First-principles data

We ran hybrid DFT (HSE06) on Rb4ZnH6 [Cm] and found that its computed least direct gap is 4.20 eV and its computed band gap with spin-orbit coupling is 4.10 eV.
When N2OZr2 [P1] is calculated with hybrid DFT (HSE06), the computed band gap is 3.0 eV.
When Hf2InTi [I4/mmm] is calculated with DFT (r2SCAN), the mean interband ε2 from 800 to 2500 nm is 37.
When antisite Se on the In sublattice (Se(In)) in In2SeTe2 [Cc] (site 4a at 0.05 0.26 0.51, in the growth that favours it most) is calculated with r2SCAN+rVV10 with HSE06 band edges, the formation energy with Fermi level in mid gap is 1.70 eV.
We ran r2SCAN + SOC on electrons in antifluorite Mg2Ge [Fm-3m] (remark: The undoped crystal's own electrons and holes change the coefficient by 10 μV/K or more up to 10¹⁹ per cm³ at 600 K and up to 10¹⁹ at 900 K, and the second set's often at heavier doping and lower temperature too. Those values hang on the gap, and on giving electrons and holes the same relaxation time. r2SCAN usually makes a gap too narrow. HSE06 gives these bands a gap of 0.44 eV) and found that its highest power factor over relaxation time (with a coefficient of at least 100 microvolt per K, 300 K) is 6.9 ×10¹⁰ W/(m K² s), its highest power factor over relaxation time (with a coefficient of at least 100 microvolt per K, 600 K) is 23 ×10¹⁰ W/(m K² s) and its highest power factor over relaxation time (with a coefficient of at least 100 microvolt per K, 900 K) is 61 ×10¹⁰ W/(m K² s).
We ran DFT (r2SCAN) on a (001)-oriented BiZr surface [Cmcm] (terminated by Bi over Zr) and found that its outer atoms move out from slab middle (Bi) is 0.09 Å.
When IrLaO3 [Pnma] is calculated with r2SCAN + SOC (remark: The undoped crystal's own electrons and holes change the coefficient by 10 μV/K or more up to 10¹⁹ per cm³ at 900 K, and the second set's often at heavier doping and lower temperature too. Those values hang on the gap, and on giving electrons and holes the same relaxation time. r2SCAN usually makes a gap too narrow. HSE06 gives these bands a gap of 2.16 eV), the undoped Seebeck coefficient (a, 600 K) is -497 μV/K, the undoped Seebeck coefficient (a, 900 K) is -407 μV/K, the undoped Seebeck coefficient (b, 600 K) is 772 μV/K, the undoped Seebeck coefficient (b, 900 K) is 442 μV/K, the undoped Seebeck coefficient (c, 600 K) is -442 μV/K and the undoped Seebeck coefficient (c, 900 K) is -406 μV/K.
We ran r2SCAN+rVV10 shifted to the HSE06 gap on C14H13AgClN5O4 [P21/m] and found that its onset of direct absorption at 1 per μm is 2.96 eV, its computed onset above band gap is 0.13 eV, its onset of direct absorption at 10 per μm is 3.54 eV, its direct absorption at 589 nm is 0.00 per μm and its efficiency of an ideal solar cell 0.5 μm thick by direct absorption is 3.8 %.
When Co4Ge4In2Sr [I-42m] is calculated with DFT (r2SCAN), the bulk over shear modulus is 1.51, the longitudinal sound speed is 5.42 km/s, the transverse sound speed is 3.21 km/s, the mean sound speed is 3.56 km/s, the Debye temperature is 415 K and the minimum lattice thermal conductivity is 1.0 W/(m K).
When C20H14Br2O2 [P-1] is calculated with r2SCAN+rVV10, the electron density of states mass is 7.5 m_e, the effective density of conduction states at 300 K is 5.2e+20 per cm³, the distance to the next conduction band is 0.01 eV, the hole mass is 11 m_e, the hole density of states mass is 8.1 m_e and the effective density of valence states at 300 K is 5.8e+20 per cm³.
When SSnTe [R-3m] is calculated with r2SCAN+rVV10, the density is 5.620 g/cm³, the mean distance to the nearest neighbour is 2.729 Å, the lattice constant a is 3.885 Å, the lattice constant c is 37.76 Å and the shortest distance from Sn to another atom is 2.645 Å.
We ran r2SCAN+rVV10 on CsCuPSe3 [P21/c] and found that its energy of formation is -0.6 eV/atom.